{"formula": "orthorhombic Cs₂PdIrO₄", "sg": "Amm2", "xc": "r2SCAN", "magnetic moment [μB/formula unit]": 0.00}
{"formula": "orthorhombic TiV₃O₈", "sg": "Immm", "xc": "PBEsol", "remark": "another spin order may be lower", "net magnetic moment [μB/formula unit]": 3.0}
{"formula": "monoclinic Mn₂VCr₃O₈", "sg": "C2/m", "xc": "PBE+U", "remark": "another spin order may be lower", "total spin moment [μB/formula unit]": 0.99}
{"formula": "orthorhombic LiMnCrO₄", "sg": "Imma", "xc": "r2SCAN+U", "net magnetisation per formula unit [μB]": 0.00}
{"formula": "Fe4Ni2ZnGa", "sg": "P-4m2", "xc": "r2SCAN", "remark": "another spin order may be lower", "total magnetic moment per formula unit [μB]": 10.63}
{"formula": "tetragonal EuSrVO₄", "sg": "I4mm", "xc": "PBEsol", "remark": "another spin order may be lower", "total magnetic moment [μB per formula unit]": 7.78}
{"formula": "tetragonal Rb₂NiBr₅", "sg": "I4mm", "xc": "HISS", "total spin moment [μB/formula unit]": 1.00}
{"formula": "Fe7InN2", "sg": "Fm-3m", "xc": "r2SCAN", "magnetic moment [μB per formula unit]": 17.60}
{"formula": "tetragonal ScMnAsO", "sg": "P4/nmm", "xc": "HSE06", "remark": "other calculations of this phase find no net moment", "net magnetic moment [μB per formula unit]": 4.72}
{"formula": "CoThS3", "sg": "Cmcm", "xc": "r2SCAN", "net magnetic moment [μB/formula unit]": 0.00}
{"formula": "trigonal CsBiMnCl₆", "sg": "P312", "xc": "r2SCAN+rVV10", "remark": "the magnetic order is undecided", "net magnetic moment [μB per formula unit]": 5.00}
{"formula": "trigonal Sr₃Ga₃Ge₂NbO₁₄", "sg": "P321", "xc": "r2SCAN", "total magnetic moment [μB per formula unit]": 0.00}
{"formula": "trigonal Sc₂In₄O₉", "sg": "P-3c1", "xc": "r2SCAN+rVV10", "total magnetic moment per formula unit [μB]": 0.00}
{"formula": "Ti2CuAuSi2", "sg": "Pmc21", "xc": "r2SCAN", "total spin moment per formula unit [μB]": 0.00}
{"formula": "cubic Cs₂TlMnH₆", "sg": "Fm-3m", "xc": "vdW-DF-C09", "remark": "another spin order may be lower", "total magnetic moment [μB/formula unit]": 3.53}
{"formula": "orthorhombic YP₃O₉", "sg": "C222₁", "xc": "r2SCAN0", "magnetic moment [μB per formula unit]": 0.00}